DFT results

compound; symmetry; theory; result
I8In2Pb; C2/m; r²SCAN+rVV10 shifted to the HSE06 gap; "refractive index n (λ → ∞) 2.17; ε_inf 4.71; refractive index n (λ = 589 nm) 2.30; optical birefringence (λ → ∞) 0.101; Δn(589 nm) 0.124; absorption threshold for vertical transitions at α = 1 μm⁻¹ 2.80 eV"
C11H11CdN3O8; P-1; r²SCAN+rVV10 shifted to the HSE06 gap; "refractive index n (λ → ∞) 1.76; ε_inf 3.09; refractive index n (λ = 589 nm) 1.81; optical birefringence (λ → ∞) 0.318; Δn(589 nm) 0.358; Abbe value 20"
C12H17Cl3N2Pd; P-1; r²SCAN+rVV10 shifted to the HSE06 gap; "refractive index n (λ → ∞) 1.81; ε_inf 3.26; refractive index n (λ = 589 nm) 1.86; optical birefringence (λ → ∞) 0.233; Δn(589 nm) 0.276; Abbe value 20"
C2N7PtSr6; P2_12_12; r²SCAN shifted to the HSE06 gap; "refractive index n (λ → ∞) 2.41; ε_inf 5.81; refractive index n (λ = 589 nm) 2.67; optical birefringence (λ → ∞) 0.373; Δn(589 nm) 1.023; absorption threshold for vertical transitions at α = 1 μm⁻¹ 1.11 eV"
LaMg2CrN4; Pmn21; r²SCAN shifted to the HSE06 gap; "refractive index n (λ → ∞) 2.54; ε_inf 6.46; refractive index n (λ = 589 nm) 3.10; optical birefringence (λ → ∞) 0.201; Δn(589 nm) 0.788; absorption threshold for vertical transitions at α = 1 μm⁻¹ 1.92 eV"
CrVO4 (chromium vanadate); Imma; r²SCAN+U shifted to the HSE06 gap; "refractive index n (λ → ∞) 2.53; ε_inf 6.38; refractive index n (λ = 589 nm) 2.73; optical birefringence (λ → ∞) 0.298; Δn(589 nm) 0.389; absorption threshold for vertical transitions at α = 1 μm⁻¹ 2.62 eV"
RbNaCuBr4; P-1; r²SCAN+rVV10 shifted to the HSE06 gap; "refractive index n (λ → ∞) 2.02; ε_inf 4.07; refractive index n (λ = 589 nm) 2.21; optical birefringence (λ → ∞) 0.514; Δn(589 nm) 1.200; absorption threshold for vertical transitions at α = 1 μm⁻¹ 1.85 eV"
Cl6KRuTl; C2; r²SCAN+rVV10 shifted to the HSE06 gap; "refractive index n (λ → ∞) 2.08; ε_inf 4.33; refractive index n (λ = 589 nm) 2.28; optical birefringence (λ → ∞) 0.123; Δn(589 nm) 0.192; absorption threshold for vertical transitions at α = 1 μm⁻¹ 1.67 eV"
C13H16Br2Zr; P-1; r²SCAN+rVV10 shifted to the HSE06 gap; "refractive index n (λ → ∞) 1.84; ε_inf 3.40; refractive index n (λ = 589 nm) 1.90; optical birefringence (λ → ∞) 0.053; Δn(589 nm) 0.070; Abbe value 15"
YCm3(PO4)4; Cm; r²SCAN shifted to the HSE06 gap; "refractive index n (λ → ∞) 1.73; ε_inf 3.01; refractive index n (λ = 589 nm) 1.75; optical birefringence (λ → ∞) 0.068; Δn(589 nm) 0.070; Abbe value 80"
Pa2Pb2S7; Imm2; r²SCAN shifted to the HSE06 gap; "refractive index n (λ → ∞) 3.31; ε_inf 11.0; refractive index n (λ = 589 nm) 4.16; optical birefringence (λ → ∞) 0.129; Δn(589 nm) 0.357; absorption threshold for vertical transitions at α = 1 μm⁻¹ 1.57 eV"
C13H12CuN2O8; P-1; r²SCAN+rVV10 shifted to the HSE06 gap; "refractive index n (λ → ∞) 1.72; ε_inf 2.94; refractive index n (λ = 589 nm) 1.75; optical birefringence (λ → ∞) 0.386; Δn(589 nm) 0.419; Abbe value 31"
MnGaTeO6; C2/c; r²SCAN+U shifted to the HSE06 gap; "refractive index n (λ → ∞) 2.15; ε_inf 4.61; refractive index n (λ = 589 nm) 2.30; optical birefringence (λ → ∞) 0.031; Δn(589 nm) 0.062; absorption threshold for vertical transitions at α = 1 μm⁻¹ 2.50 eV"
fluorite neptunium dioxide; -; r²SCAN shifted to the HSE06 gap; "refractive index n (λ → ∞) 2.28; ε_inf 5.20; refractive index n (λ = 589 nm) 2.40; Abbe value 9.8; absorption threshold for vertical transitions at α = 1 μm⁻¹ 3.01 eV; calculated blueshift of the absorption onset from the bandgap 0.30 eV"
ErI6Tl3; C2; r²SCAN+rVV10 shifted to the HSE06 gap; "refractive index n (λ → ∞) 2.20; ε_inf 4.85; refractive index n (λ = 589 nm) 2.33; optical birefringence (λ → ∞) 0.102; Δn(589 nm) 0.131; Abbe value 13"
FeNbO4; I-4m2; r²SCAN+U shifted to the HSE06 gap; "refractive index n (λ → ∞) 2.25; ε_inf 5.08; refractive index n (λ = 589 nm) 2.36; optical birefringence (λ → ∞) 0.005; Δn(589 nm) 0.023; Abbe value 16"
C7H8N2O3S; P-1; r²SCAN+rVV10 shifted to the HSE06 gap; "refractive index n (λ → ∞) 1.85; ε_inf 3.42; refractive index n (λ = 589 nm) 1.93; optical birefringence (λ → ∞) 0.561; Δn(589 nm) 0.684; Abbe value 13"
Ca4PbSn; P4/mmm; r²SCAN shifted to the HSE06 gap + spin-orbit coupling; "refractive index n (λ → ∞) 3.26; ε_inf 10.6; refractive index n (λ = 589 nm) 3.40; optical birefringence (λ → ∞) 0.003; Δn(589 nm) 0.046; absorption threshold for vertical transitions at α = 1 μm⁻¹ 0.95 eV"
BaNa2O7V2; R32; r²SCAN shifted to the HSE06 gap; "refractive index n (λ → ∞) 1.71; ε_inf 2.92; refractive index n (λ = 589 nm) 1.75; optical birefringence (λ → ∞) 0.056; Δn(589 nm) 0.055; Abbe value 26"
AmCNa2O7P; P2_1/m; r²SCAN shifted to the HSE06 gap; "refractive index n (λ → ∞) 1.60; ε_inf 2.55; refractive index n (λ = 589 nm) 1.62; optical birefringence (λ → ∞) 0.102; Δn(589 nm) 0.110; Abbe value 34"
Cl4Fr3Na; Amm2; r²SCAN+rVV10 shifted to the HSE06 gap; "refractive index n (λ → ∞) 1.63; ε_inf 2.67; refractive index n (λ = 589 nm) 1.65; optical birefringence (λ → ∞) 0.005; Δn(589 nm) 0.006; Abbe value 47"
Ag3RuI2F6; C2/m; r²SCAN shifted to the HSE06 gap; "refractive index n (λ → ∞) 2.32; ε_inf 5.39; refractive index n (λ = 589 nm) 2.00; optical birefringence (λ → ∞) 0.253; Δn(589 nm) 0.288; absorption threshold for vertical transitions at α = 1 μm⁻¹ 0.93 eV"
CaCrTi(PO4)3; R3c; r²SCAN+U shifted to the HSE06 gap; "refractive index n (λ → ∞) 1.76; ε_inf 3.09; refractive index n (λ = 589 nm) 1.79; optical birefringence (λ → ∞) 0.036; Δn(589 nm) 0.038; Abbe value 29"
Cs2MnPo2; Ibam; r²SCAN+rVV10 shifted to the HSE06 gap; "refractive index n (λ → ∞) 2.26; ε_inf 5.11; refractive index n (λ = 589 nm) 2.49; optical birefringence (λ → ∞) 0.135; Δn(589 nm) 0.206; absorption threshold for vertical transitions at α = 1 μm⁻¹ 2.60 eV"